Calculated properties

r2SCAN+rVV10 predicts that monoclinic Tl3Sc2CrTe6 [C2/m] has a cell volume V (24 atoms) of 724.1 Å³.
r2SCAN+rVV10 gives orthorhombic ZrRuRhZn [Pmmm] a cell volume V of 60.16 Å³ and a number of formula units Z of 1.
DFT-PBEsol predicts that rhombohedral YScIn2N4 [R-3m] has a cell volume V (hexagonal axes) of 302.0 Å³ and a number of formula units Z of 3.
SevenNet-l3i5 (machine-learned potential) predicts that cubic ordered Sn0.5Si0.5O2 [F-43m] has a cell volume V (24 atoms) of 546.3 Å³ and a volume per atom of 22.76 Å³.
SevenNet-0 (machine-learned potential) predicts that hexagonal SrPdO3 [P6_3/mmc] has a cell volume V of 137.6 Å³, a number of formula units Z of 2 and a volume per atom of 13.76 Å³.
DFT (r2SCAN) gives hexagonal Li13Cu2N5 [P6/mmm] a cell volume V (20 atoms) of 215.8 Å³.
optB88-vdW predicts that CaTl2As2 [P63/mmc] has a cell volume V (Z = 2) of 298.3 Å³.
MACE-MPA-0+D3(BJ) (machine-learned potential) predicts that Sr2PbSnO6 [P21/c] has a cell volume V (Z = 2) of 284.9 Å³ and a volume per atom of 14.24 Å³.
MACE-MPA-0 (machine-learned potential) predicts that tetragonal lithium iron arsenide (LiFeAs) [P4/nmm] has a cell volume V of 86.10 Å³, a number of atoms in the cell of 6 and a volume per atom of 14.35 Å³.
TPSS predicts that In2NP [P-4m2] has a cell volume V (4 atoms) of 82.59 Å³.
HISS+SOC predicts that monoclinic Na2HgSnSSe3 [Cm] has a cell volume V (Z = 2) of 469.3 Å³.
MACE-MPA-0 (machine-learned potential) predicts that monoclinic Mn3As2 [C2/m] has a cell volume V of 290.6 Å³ and a number of atoms in the cell of 20.
DFT (r2SCAN) predicts that monoclinic LaCeTh2N4 [P2/m] has a cell volume V (8 atoms) of 140.4 Å³.
DFT (LDA) predicts that tetragonal Mg2ZnN2 [I4/mmm] has a cell volume V (Z = 2) of 115.6 Å³.
DFT (r2SCAN) gives monoclinic Rh2Ga5 [C2/c] a cell volume V of 444.6 Å³, a number of formula units Z of 4 and a volume per atom of 15.88 Å³.
DFT (r2SCAN) predicts that orthorhombic Y3Ir2Cu [Pnma] has a cell volume V (Z = 4) of 517.0 Å³ and a volume per atom of 21.54 Å³.